First-principles data

According to r²SCAN, ErB2C2 (P4/mbm) has a u_rms,∥c(Er, 298 K) of 0.062 Å, a u_rms,⊥c(Er, 298 K) of 0.062 Å, a u_rms,∥c(B, 298 K) of 0.081 Å, a u_rms,⊥c(B, 298 K) of 0.055 Å, a u_rms,∥c(C, 298 K) of 0.081 Å and a u_rms,⊥c(C, 298 K) of 0.054 Å.
According to r²SCAN, BaSnTeO6 (P-31c) has a u_rms,∥c(O, 298 K) of 0.100 Å and a u_rms,⊥c(O, 298 K) of 0.093 Å.
At the r²SCAN level, Cs3Mo2O7Br (P6_3/mmc) shows a u_rms,∥c(Cs, 298 K) of 0.138 Å, a u_rms,⊥c(Cs, 298 K) of 0.158 Å, a u_rms,∥c(Mo, 298 K) of 0.103 Å, a u_rms,⊥c(Mo, 298 K) of 0.133 Å, a u_rms,∥c(O, 298 K) of 0.149 Å and a u_rms,⊥c(O, 298 K) of 0.177 Å.
At the r²SCAN+rVV10 level, Rb3OI (P6_3/mmc) shows a u_rms,∥c(Rb, 298 K) of 0.191 Å, a u_rms,⊥c(Rb, 298 K) of 0.186 Å, a u_rms,∥c(O, 298 K) of 0.130 Å, a u_rms,⊥c(O, 298 K) of 0.140 Å, a u_rms,∥c(I, 298 K) of 0.186 Å and a u_rms,⊥c(I, 298 K) of 0.169 Å.
At the r²SCAN+U level, K2Co(SeO4)2·2H2O (P-1) shows a square root of the a-axis mean-square displacement of O at 298 K of 0.130 Å, a square root of the b-axis mean-square displacement of O at 298 K of 0.138 Å and a u_rms,∥c(O, 298 K) of 0.147 Å.
At the r²SCAN level, PbBAsO5 (P3_1) shows a u_rms,∥c(O, 298 K) of 0.101 Å and a u_rms,⊥c(O, 298 K) of 0.123 Å.
At the r²SCAN level, Sm3SbO3 (C2/m) shows a square root of the a-axis mean-square displacement of Sm at 298 K of 0.079 Å, a square root of the b-axis mean-square displacement of Sm at 298 K of 0.072 Å, a u_rms,∥c(Sm, 298 K) of 0.081 Å, a square root of the a-axis mean-square displacement of Sb at 298 K of 0.084 Å, a square root of the b-axis mean-square displacement of Sb at 298 K of 0.084 Å and a u_rms,∥c(Sb, 298 K) of 0.085 Å.
According to r²SCAN, BaNdCuO2(BO3) (P4bm) has a u_rms,∥c(B, 298 K) of 0.075 Å, a u_rms,⊥c(B, 298 K) of 0.074 Å, a u_rms,∥c(O, 298 K) of 0.101 Å and a u_rms,⊥c(O, 298 K) of 0.087 Å.
According to r²SCAN+U, Sr2FeO3Cl (P4/nmm) has a u_rms,∥c(Cl, 298 K) of 0.107 Å and a u_rms,⊥c(Cl, 298 K) of 0.097 Å.
According to r²SCAN, PrBO3 (Pnma) has a square root of the a-axis mean-square displacement of Pr at 298 K of 0.070 Å, a square root of the b-axis mean-square displacement of Pr at 298 K of 0.067 Å, a u_rms,∥c(Pr, 298 K) of 0.068 Å, a square root of the a-axis mean-square displacement of B at 298 K of 0.076 Å, a square root of the b-axis mean-square displacement of B at 298 K of 0.070 Å and a u_rms,∥c(B, 298 K) of 0.074 Å.
According to r²SCAN, Mg3CdO4 (Pmn2_1) has a square root of the a-axis mean-square displacement of O at 298 K of 0.081 Å, a square root of the b-axis mean-square displacement of O at 298 K of 0.082 Å and a u_rms,∥c(O, 298 K) of 0.087 Å.
According to r²SCAN, Ca3GeO4Cl2 (Pnma) has a square root of the a-axis mean-square displacement of O at 298 K of 0.104 Å, a square root of the b-axis mean-square displacement of O at 298 K of 0.091 Å, a u_rms,∥c(O, 298 K) of 0.097 Å, a square root of the a-axis mean-square displacement of Cl at 298 K of 0.138 Å, a square root of the b-axis mean-square displacement of Cl at 298 K of 0.174 Å and a u_rms,∥c(Cl, 298 K) of 0.139 Å.